Computed values

Compound  Space group  Functional  Density of electronic states at εF [per eV per atom]
Ce6PaS12  R-3, rhombohedral  r2SCAN+rVV10  1.06
Pt3ZnB  R-3m, rhombohedral  DFT (r2SCAN)  0.17
SrMn2P4  I4/mmm, tetragonal  DFT (r2SCAN)  0.33
ScGa4  Imma, orthorhombic  DFT (r2SCAN)  0.29
La4BiSbN  Cmcm  r2SCAN+rVV10  0.46
Ba9Mg4N  I4/m  DFT (r2SCAN)  0.76
HfMo3  Immm, orthorhombic  DFT (r2SCAN)  0.58
LaScZn2In2  P3m1, trigonal  DFT (r2SCAN)  0.21
LaYMg2  P4/mmm, tetragonal  DFT (r2SCAN)  1.13
BaAg2Ga5  Immm, orthorhombic  DFT (r2SCAN)  0.33
CaPtZn2  Pnma, orthorhombic  DFT (r2SCAN)  0.44
ZrPd3Au4  Immm, orthorhombic  DFT (r2SCAN)  0.28
MnCo3  Immm, orthorhombic  DFT (r2SCAN)  0.51
CaY3S4  I4/mmm  DFT (r2SCAN)  0.35
Au4Bi  Imma, orthorhombic  DFT (r2SCAN)  0.29
TiMnIrZn  F-43m, cubic  DFT (r2SCAN)  0.59